First-principles data

Ni2InGa (space group P63/mmc) / DFT (r2SCAN) / elastic constant (C11): 245 GPa / elastic constant (C12): 105 GPa / elastic constant (C13): 91.0 GPa / elastic constant (C33): 199 GPa / elastic constant (C44): 72.4 GPa
ScZrAg4 intermetallic (space group #123) / DFT (r2SCAN) / resistivity times mean free path along worst axis: 89.1 ×10⁻¹⁶ Ω m²
Ti2Pd2SiGe (space group Pmn21) / DFT (r2SCAN) (remark: doubtful: the average over energy may be far from the value at the Fermi level itself, and can even change the other way) / density of states within about 0.4 eV of the Fermi level: 0.407 states/eV per atom
LaTi2Sn intermetallic (space group #63) / DFT (r2SCAN) / volume: 24.6 Å³ per atom